| Compound | Theory | Remark | Added surface stress [N/m] |
|---|---|---|---|
| 3C-SiC(111) Si face with a mixed CN/Br (2:1) termination at a strain of −3% | LDA | counted from the hydrogen-terminated face | -4.62 |
| mixed H/I-terminated Si(111) (H:I = 2:1) | DFT (PBEsol) | counted from the hydrogen-terminated face | 0.0996 |